Pd₁₅AlSn₄ (P4/mmm, tetragonal); DFT-r2SCAN; 5p orbital population per Sn atom (occupied states): 2.4; centre of gravity of the occupied Sn 5p states with respect to the Fermi energy: -4.18 eV
La2YMg2 (Cmmm); DFT-r2SCAN; 5d orbital population per La atom (occupied states): 2.6; centre of gravity of the occupied La 5d states with respect to the Fermi energy: -1.02 eV; 4f orbital population per La atom (occupied states): 0.1; centre of gravity of the occupied La 4f states with respect to the Fermi energy: -0.68 eV; 4d orbital population per Y atom (occupied states): 2.5; centre of gravity of the occupied Y 4d states with respect to the Fermi energy: -1.08 eV
Na₃Pa₂TaN₆ (C2/m, monoclinic); DFT-r2SCAN; 2p orbital population per N atom (occupied states): 4.0; band center ε_2p − E_VBM of occupied N states: -2.00 eV
Ti₅NbIn₄ (P4/mmm, tetragonal); DFT-r2SCAN; 5p orbital population per In atom (occupied states): 2.4; centre of gravity of the occupied In 5p states with respect to the Fermi energy: -2.91 eV
CaIrSn (Pnma, orthorhombic); DFT-r2SCAN; 5d orbital population per Ir atom (occupied states): 8.4; centre of gravity of the occupied Ir 5d states with respect to the Fermi energy: -2.23 eV; 5s orbital population per Sn atom (occupied states): 1.5; centre of gravity of the occupied Sn 5s states with respect to the Fermi energy: -7.86 eV; 5p orbital population per Sn atom (occupied states): 3.0; centre of gravity of the occupied Sn 5p states with respect to the Fermi energy: -3.20 eV
Ta₆Mo₃Ir (P2₁/m, monoclinic); DFT-r2SCAN; 5d orbital population per Ta atom (occupied states): 3.9; centre of gravity of the occupied Ta 5d states with respect to the Fermi energy: -2.30 eV; 4d orbital population per Mo atom (occupied states): 5.3; centre of gravity of the occupied Mo 4d states with respect to the Fermi energy: -2.18 eV; 5d orbital population per Ir atom (occupied states): 7.8; centre of gravity of the occupied Ir 5d states with respect to the Fermi energy: -3.87 eV
BaMg₂PtIn (I4mm, tetragonal); DFT-r2SCAN; 5p orbital population per Ba atom (occupied states): 6.0; centre of gravity of the occupied Ba 5p states with respect to the Fermi energy: -13.67 eV; 5d orbital population per Pt atom (occupied states): 9.5; centre of gravity of the occupied Pt 5d states with respect to the Fermi energy: -2.96 eV; 5s orbital population per In atom (occupied states): 1.7; centre of gravity of the occupied In 5s states with respect to the Fermi energy: -5.47 eV
RbPbYTe₃ (P2₁/m, monoclinic); r²SCAN+rVV10; 4p orbital population per Rb atom (occupied states): 6.0; band center ε_4p − E_VBM of occupied Rb states: -11.42 eV; 6s orbital population per Pb atom (occupied states): 1.8; band center ε_6s − E_VBM of occupied Pb states: -8.01 eV; 6p orbital population per Pb atom (occupied states): 2.1; 4d orbital population per Y atom (occupied states): 1.8